MgIn2 (I4/mcm, #140) by rMS-RPBEl -> density of states within about 0.2 eV of the Fermi level 0.413 states/eV per atom
CrB-type CoY by mBEEF -> density of states within about 0.2 eV of the Fermi level 0.926 states/eV per atom, mean Fermi velocity 1.943 10⁵ m/s
InPdZr (P6_3/mmc, #194) by DFT-PBEsol -> density of states within about 0.2 eV of the Fermi level 0.515 states/eV per atom, shear modulus (Hill average) 48.98 GPa, Young's modulus (Hill average) 130.8 GPa, Poisson's ratio (Hill average) 0.336, longitudinal speed of sound in a polycrystal 4.595 km/s, transverse speed of sound in a polycrystal 2.286 km/s
Ni3Co (P-6m2, #187), (0001) plane strained biaxially by +1% by DFT-HSE06 (remark: doubtful: the average over energy may be far from the value at the Fermi level itself, and can even change the other way) -> density of states within about 0.2 eV of the Fermi level 0.464 states/eV per atom
MoCo2 (Cmcm), at 20 GPa by DFT-PBEsol -> density of states within about 0.2 eV of the Fermi level 1.022 states/eV per atom
TaSiCSn (Pmm2, #25) by DFT (LDA) (remark: doubtful) -> density of states within about 0.2 eV of the Fermi level 0.651 states/eV per atom
Ti2Si2TeSe (P4mm), on the lattice of Zr2Si2TeSe by DFT-r2SCAN (remark: doubtful: a control may not isolate what it is meant to, or may not be quite as described) -> density of states within about 0.2 eV of the Fermi level 0.282 states/eV per atom
Ni4Co2FeMn (Pmm2, #25), (001) plane strained biaxially by -3% by DFT-r2SCAN -> density of states within about 0.2 eV of the Fermi level 0.561 states/eV per atom, spin polarisation near the Fermi level -47.91 %, largest spin moment on one atom 3.570 μB, energy relative to the unstrained cell 11.29 meV/atom, mean in-plane stress, positive in tension -7.404 GPa
CaFeMnP2 (I-4m2) by DFT-PBEsol -> density of states within about 0.2 eV of the Fermi level 0.899 states/eV per atom, shear modulus (Hill average) 85.59 GPa, Young's modulus (Hill average) 201.3 GPa, elastic constant C11 269.0 GPa, elastic constant C12 68.58 GPa, elastic constant C13 55.44 GPa
AgPtCu (P4/nmm) by DFT-r2SCAN -> density of states within about 0.2 eV of the Fermi level 0.343 states/eV per atom
Zn2AlBa (Fm-3m, #225) by DFT-PBEsol (remark: doubtful) -> density of states within about 0.2 eV of the Fermi level 0.361 states/eV per atom
BiAlS2 (11-20) surface (R-3m, #166), film thickness 5.2 Å by DFT-PBEsol -> density of states within about 0.2 eV of the Fermi level 0.058 states/eV per atom
TiTe3 (P4/mmm) by DFT-r2SCAN -> density of states within about 0.2 eV of the Fermi level 0.478 states/eV per atom, spin polarisation near the Fermi level 45.77 %, largest spin moment on one atom 1.833 μB
PdYMg (001) surface (Pnma, #62), film thickness 4.3 Å by DFT-r2SCAN (remark: doubtful) -> density of states within about 0.2 eV of the Fermi level 0.467 states/eV per atom
Zr5Ru3 (P4/mmm), -2.25% uniaxial strain along [110] by DFT (LDA) -> density of states within about 0.2 eV of the Fermi level 0.688 states/eV per atom, energy relative to the unstrained cell 4.466 meV/atom, uniaxial stress, positive in tension -3.535 GPa
Ta2MgC (R3m, #160) by DFT-PBEsol -> density of states within about 0.2 eV of the Fermi level 0.394 states/eV per atom, mean Fermi velocity 2.955 10⁵ m/s, shear modulus (Hill average) 85.62 GPa, Young's modulus (Hill average) 215.7 GPa, elastic constant C11 295.0 GPa, elastic constant C12 133.1 GPa
NbWSSe3 (P3m1), at 8 GPa by DFT (LDA) -> density of states within about 0.2 eV of the Fermi level 0.460 states/eV per atom
W3Si4 (I4/mmm, #139), applied [110]–[001] shear of +1.12% by rSCAN -> density of states within about 0.2 eV of the Fermi level 0.176 states/eV per atom
AlHfGe (Cmcm, #63), +1.5% biaxial strain parallel to (001), zero out-of-plane strain by DFT-PBEsol -> density of states within about 0.2 eV of the Fermi level 0.431 states/eV per atom, energy relative to the unstrained cell 5.536 meV/atom, mean in-plane stress, positive in tension 3.486 GPa
BaPdZn3 (Pm-3m), at 6 GPa by HSEsol -> density of states within about 0.2 eV of the Fermi level 0.356 states/eV per atom
Ni2PdWGe2 (P4mm, #99), applied [110]–[001] shear of +1.12% by optPBE-vdW -> density of states within about 0.2 eV of the Fermi level 0.765 states/eV per atom
VBa2O4 (I4/mmm, #139) by optB88-vdW -> density of states within about 0.2 eV of the Fermi level 0.427 states/eV per atom, spin polarisation near the Fermi level 86.20 %, largest spin moment on one atom 0.787 μB
TiPH (F-43m, #216) by rVV10 -> density of states within about 0.2 eV of the Fermi level 0.689 states/eV per atom, mean Fermi velocity 2.370 10⁵ m/s
inverse Heusler CoMn2Ge, (001) plane strained biaxially by -1.5% by DFT-PBEsol -> density of states within about 0.2 eV of the Fermi level 0.805 states/eV per atom, mean Fermi velocity 1.247 10⁵ m/s, spin polarisation near the Fermi level 95.35 %, largest spin moment on one atom 2.607 μB, magnetocrystalline anisotropy (positive for an easy axis) 0.025 meV/atom, magnetocrystalline anisotropy per volume (positive for an easy axis) 0.356 MJ/m³